Sc2CoGeSi (space group C2/m) by r²SCAN -> elastic stiffness constant C11 224 GPa, elastic stiffness constant C12 81.2 GPa, elastic stiffness constant C13 59.5 GPa, elastic stiffness constant C22 209 GPa, elastic stiffness constant C23 54.5 GPa, elastic stiffness constant C33 222 GPa
HfAu (space group P4/nmm) by r²SCAN -> elastic stiffness constant C11 206 GPa, elastic stiffness constant C12 130 GPa, elastic stiffness constant C13 122 GPa, elastic stiffness constant C33 216 GPa, elastic stiffness constant C44 83.4 GPa, elastic stiffness constant C66 109 GPa
triclinic Cs2Cu2P6O18·8H2O (space group #2) by r²SCAN -> elastic stiffness constant C45 -2.6 GPa, elastic stiffness constant C46 1.4 GPa, elastic stiffness constant C56 0.4 GPa
monoclinic Sc2GeO5 (space group #15) by r²SCAN -> elastic stiffness constant C46 12.4 GPa
rhombohedral Zn2TeSe (space group #160) by r2SCAN+rVV10 -> elastic stiffness constant C11 101 GPa, elastic stiffness constant C12 39.6 GPa, elastic stiffness constant C13 34.4 GPa, elastic stiffness constant C33 109 GPa, elastic stiffness constant C44 23.5 GPa, elastic stiffness constant C14 -9.5 GPa
monoclinic V2Te3Se (space group #6) by r2SCAN+rVV10 -> elastic stiffness constant C44 17.2 GPa, elastic stiffness constant C55 12.9 GPa, elastic stiffness constant C66 40.9 GPa, elastic stiffness constant C15 4.0 GPa, elastic stiffness constant C25 -6.8 GPa, elastic stiffness constant C35 -0.8 GPa
Mg8Pd2Pt (space group Immm) by r²SCAN -> elastic stiffness constant C44 50.3 GPa, elastic stiffness constant C55 45.1 GPa, elastic stiffness constant C66 43.3 GPa
orthorhombic Sm3ReO7 (space group #38) by r²SCAN -> elastic stiffness constant C11 271 GPa, elastic stiffness constant C12 127 GPa, elastic stiffness constant C13 74.0 GPa, elastic stiffness constant C22 295 GPa, elastic stiffness constant C23 104 GPa, elastic stiffness constant C33 137 GPa
CoSi3P3 (space group P21) by r²SCAN -> elastic stiffness constant C44 88.3 GPa, elastic stiffness constant C55 111 GPa, elastic stiffness constant C66 73.2 GPa, elastic stiffness constant C15 -0.8 GPa, elastic stiffness constant C25 -3.6 GPa, elastic stiffness constant C35 -0.5 GPa
monoclinic K3RhCl6 (space group #14) by r2SCAN+rVV10 -> elastic stiffness constant C44 13.8 GPa, elastic stiffness constant C55 11.9 GPa, elastic stiffness constant C66 11.9 GPa, elastic stiffness constant C15 0.5 GPa, elastic stiffness constant C25 0.0 GPa, elastic stiffness constant C35 0.3 GPa
Hf2AlSi (space group Amm2) by r²SCAN -> elastic stiffness constant C44 78.0 GPa, elastic stiffness constant C55 69.6 GPa, elastic stiffness constant C66 151 GPa
monoclinic C12H14BiBr5N2 (space group #14) by r2SCAN+rVV10 -> elastic stiffness constant C11 36.5 GPa, elastic stiffness constant C12 14.4 GPa, elastic stiffness constant C13 12.2 GPa, elastic stiffness constant C22 33.0 GPa, elastic stiffness constant C23 12.9 GPa, elastic stiffness constant C33 14.2 GPa
Ba2LaMoO6 (space group P21/c) by r2SCAN+U -> elastic stiffness constant C46 5.9 GPa
monoclinic CoV2Se4 (space group #12) by r²SCAN -> elastic stiffness constant C44 60.9 GPa, elastic stiffness constant C55 47.9 GPa, elastic stiffness constant C66 31.0 GPa, elastic stiffness constant C15 -10.2 GPa, elastic stiffness constant C25 7.0 GPa, elastic stiffness constant C35 -1.4 GPa
monoclinic MgSn(AsO4)2 (space group #12) by r²SCAN -> elastic stiffness constant C44 53.7 GPa, elastic stiffness constant C55 72.7 GPa, elastic stiffness constant C66 45.0 GPa, elastic stiffness constant C15 13.2 GPa, elastic stiffness constant C25 12.7 GPa, elastic stiffness constant C35 18.8 GPa
tetragonal CoRh6Ir (space group #123) by r²SCAN -> elastic stiffness constant C11 506 GPa, elastic stiffness constant C12 115 GPa, elastic stiffness constant C13 199 GPa, elastic stiffness constant C33 439 GPa, elastic stiffness constant C44 198 GPa, elastic stiffness constant C66 112 GPa
tetragonal SrCa5Zn4 (space group #123) by r²SCAN -> elastic stiffness constant C11 52.5 GPa, elastic stiffness constant C12 14.0 GPa, elastic stiffness constant C13 17.8 GPa, elastic stiffness constant C33 47.8 GPa, elastic stiffness constant C44 16.8 GPa, elastic stiffness constant C66 23.8 GPa
monoclinic Ta5Nb5Si6 (space group #8) by r²SCAN -> elastic stiffness constant C11 411 GPa, elastic stiffness constant C12 116 GPa, elastic stiffness constant C13 138 GPa, elastic stiffness constant C22 355 GPa, elastic stiffness constant C23 116 GPa, elastic stiffness constant C33 409 GPa
monoclinic Ba3Ge2P4 (space group #15) by r2SCAN+rVV10 -> elastic stiffness constant C46 -0.6 GPa
Sc6IrCu5 (space group Cmmm) by r²SCAN -> elastic stiffness constant C44 50.2 GPa, elastic stiffness constant C55 50.6 GPa, elastic stiffness constant C66 37.5 GPa
Nb4Rh3Pt2 (space group C2/m) by r²SCAN -> elastic stiffness constant C46 8.7 GPa
BaGd2CuO5 (space group Pnma) by r²SCAN -> elastic stiffness constant C44 55.4 GPa, elastic stiffness constant C55 80.4 GPa, elastic stiffness constant C66 52.1 GPa
cubic C3H3MnNaO6 (space group #198) by r2SCAN+U+rVV10 -> elastic stiffness constant C11 36.6 GPa, elastic stiffness constant C12 5.7 GPa, elastic stiffness constant C44 8.4 GPa
trigonal Sr3HfGe2O9 (space group #164) by r²SCAN -> elastic stiffness constant C11 349 GPa, elastic stiffness constant C12 106 GPa, elastic stiffness constant C13 100 GPa, elastic stiffness constant C33 343 GPa, elastic stiffness constant C44 117 GPa, elastic stiffness constant C14 9.7 GPa
tetragonal HfTaSe (space group #129) by r2SCAN+rVV10 -> elastic stiffness constant C11 235 GPa, elastic stiffness constant C12 106 GPa, elastic stiffness constant C13 36.5 GPa, elastic stiffness constant C33 62.2 GPa, elastic stiffness constant C44 34.4 GPa, elastic stiffness constant C66 126 GPa
monoclinic BaAuScSe3 (space group #11) by r2SCAN+rVV10 -> elastic stiffness constant C46 -1.4 GPa
orthorhombic Fe2Pd3Cu3 (space group #71) by r²SCAN -> elastic stiffness constant C11 186 GPa, elastic stiffness constant C12 165 GPa, elastic stiffness constant C13 153 GPa, elastic stiffness constant C22 223 GPa, elastic stiffness constant C23 125 GPa, elastic stiffness constant C33 234 GPa
monoclinic Bi2NiInO6 (space group #7) by r2SCAN+U -> elastic stiffness constant C11 215 GPa, elastic stiffness constant C12 94.8 GPa, elastic stiffness constant C13 96.1 GPa, elastic stiffness constant C22 218 GPa, elastic stiffness constant C23 103 GPa, elastic stiffness constant C33 199 GPa
tetragonal ZrCoIn5 (space group #123) by r²SCAN -> elastic stiffness constant C11 156 GPa, elastic stiffness constant C12 49.7 GPa, elastic stiffness constant C13 65.4 GPa, elastic stiffness constant C33 151 GPa, elastic stiffness constant C44 34.5 GPa, elastic stiffness constant C66 45.8 GPa
triclinic Nd2MoO4(SeO3)2 (space group #2) by r²SCAN -> elastic stiffness constant C11 132 GPa, elastic stiffness constant C12 48.2 GPa, elastic stiffness constant C13 58.3 GPa, elastic stiffness constant C22 114 GPa, elastic stiffness constant C23 49.1 GPa, elastic stiffness constant C33 104 GPa
tetragonal Ca4GeSe5 (space group #79) by r2SCAN+rVV10 -> elastic stiffness constant C11 115 GPa, elastic stiffness constant C12 26.5 GPa, elastic stiffness constant C13 15.8 GPa, elastic stiffness constant C33 116 GPa, elastic stiffness constant C44 24.3 GPa, elastic stiffness constant C66 36.4 GPa
monoclinic MnC6N2H4Br2 (space group #4) by r2SCAN+rVV10 -> elastic stiffness constant C11 31.4 GPa, elastic stiffness constant C12 12.2 GPa, elastic stiffness constant C13 6.7 GPa, elastic stiffness constant C22 47.9 GPa, elastic stiffness constant C23 14.0 GPa, elastic stiffness constant C33 13.0 GPa